First-principles data

formula, space group, theory, interband ε2 (3 eV), interband ε2 (5 eV)
W₂Ga₃Al₄, C2/m, r2SCAN meta-GGA, 24, 19